{"compound": "Li₂MgCoN₂ (lithium magnesium cobalt nitride)", "space_group": "#160", "method": "PBEsol", "remark": "not the ground state", "electronic density of states near the Fermi level (within about 0.2 eV) [states/eV per atom]": 0.408, "Voigt–Reuss–Hill shear modulus [GPa]": 80.05, "isotropic Young's modulus in the Voigt–Reuss–Hill (VRH) scheme [GPa]": 194.3, "elastic constant C11 [GPa]": 215.8, "elastic constant C12 [GPa]": 53.00, "elastic constant C13 [GPa]": 73.58}
{"compound": "MoGe (molybdenum germanide)", "space_group": "#198", "method": "r²SCAN", "n(Mo 4d) per atom summed over filled states": 5.4, "DOS-weighted average of E − EF over occupied Mo 4d states [eV]": -2.63, "n(Ge 4s) per atom summed over filled states": 1.3, "DOS-weighted average of E − EF over occupied Ge 4s states [eV]": -9.27, "n(Ge 4p) per atom summed over filled states": 2.7, "DOS-weighted average of E − EF over occupied Ge 4p states [eV]": -3.78}
{"compound": "RaPtPoO6", "space_group": "P312", "method": "r²SCAN", "NN Pt–O separation [Å]": 2.00, "NN Po–O separation [Å]": 2.09, "NN Ra–O separation [Å]": 2.76}
{"compound": "Zn₂Mo₃O₈ (zinc molybdenum oxide)", "space_group": "#186", "system": "temperature: 300, mass of: Mo, mass: 183.8", "method": "Boltzmann equation in r2SCAN+U, with Mo's mass set to 183.8", "orientation-averaged phonon thermal conductivity at 300 K from the Boltzmann transport equation using r²SCAN+U and a modified mass for one element [W m-1 K-1]": 9.91, "lattice thermal conductivity along the most conductive direction at 300 K from the Boltzmann transport equation (r2SCAN+U, atomic mass of one element changed) [W m-1 K-1]": 11.60, "minimum over directions of the lattice thermal conductivity κl at 300 K from r2SCAN+U Boltzmann transport with mass substitution on one element [W m-1 K-1]": 6.54, "r²SCAN+U Boltzmann-transport phonon thermal conductivity anisotropy factor (maximum/minimum) at 300 K with one element's atomic mass altered": 1.77, "isotopically pure κ_lat at 300 K (orientational average, phonon BTE, r²SCAN+U, mass substitution on one element) [W m-1 K-1]": 10.33, "average phonon linewidth-to-frequency ratio at 300 K from the r2SCAN+U Boltzmann transport equation with the mass of one element modified [%]": 1.30}
{"compound": "CuAu-I ordered GaInAs₂", "space_group": "#115", "method": "r2SCAN+rVV10", "electron eff. mass (ab plane) [m0]": 0.032, "me*[001] [m0]": 0.045}
{"compound": "Fm-3m Li2O(111) on F-43m BP(111)B", "method": "r2SCAN+rVV10", "ideal work of separation (W_sep) [J m⁻²]": 1.52, "minimum atom–atom distance between film and substrate [Å]": 1.34, "interface dipole [eV]": -3.42}
{"compound": "Si₂CN₄(100) covered by Cu₂CdSiTe₄(110)", "method": "r2SCAN+rVV10 with HSE06 band edges", "valence band offset Ev(Cu₂CdSiTe₄) − Ev(Si₂CN₄) [eV]": 2.13, "conduction band offset Ec(Cu₂CdSiTe₄) − Ec(Si₂CN₄) [eV]": -2.50}
{"compound": "Sc2Ir3Rh3B4", "space_group": "P2/m", "system": "Au substituting for Rh (site 1 of 3), 1 in 6", "method": "AM05", "remark": "doubtful: it includes the strain energy of another functional's geometry", "substitution energy [eV]": 1.7}
{"compound": "Mn3Al10", "space_group": "P63/mmc", "system": "at 600 K", "method": "r²SCAN", "remark": "metallic, and in good metals electrons carry most of the heat; the lattice part leaves out scattering by electrons, so may be too high", "phononic part of the thermal conductivity [W m-1 K-1]": 3.0, "κL (isotopically pure) [W m-1 K-1]": 3.0, "κL at 100 nm grain size [W m-1 K-1]": 2.6, "lattice component of thermal diffusivity [mm²/s]": 1.1, "constant-volume heat capacity [MJ/(m³ K)]": 2.71, "anharmonic phonon line width in % of frequency (heat-capacity-weighted average)": 2.0}
{"compound": "C₅H₆N₃NaO₇", "space_group": "#11", "system": "(101) surface plane, outermost layer Na, subsurface H₂N", "method": "r2SCAN+rVV10", "surface energy γ [J m⁻²]": 0.2}
{"compound": "Cu₂InAlS₄ (copper indium aluminum sulfide)", "space_group": "#121", "system": "holes in the valence band", "method": "r2SCAN + SOC", "remark": "The undoped crystal's own electrons and holes change the coefficient by 10 μV/K or more up to 10¹⁸ per cm³ at 900 K, and the second set's often at heavier doping and lower temperature too. Those values hang on the gap, and on giving electrons and holes the same relaxation time. r2SCAN usually makes a gap too narrow. HSE06 gives these bands a gap of 1.75 eV", "maximum S²σ/τ at 300 K for abs(S) ≥ 100 μV/K [×10¹⁰ W/(m K² s)]": 13}
{"compound": "InGa2As3", "space_group": "Cc", "method": "r2SCAN+rVV10", "me* (DOS) [m0]": 0.042, "conduction-band effective DOS at 300 K [cm^-3]": 2.1e+17, "energy separation between the two lowest conduction bands [eV]": 0.56, "hole eff. mass [m0]": 0.40, "hole density-of-states effective mass [m0]": 0.97, "hole effective density of states (Nv) at 300 K [cm^-3]": 2.4e+19}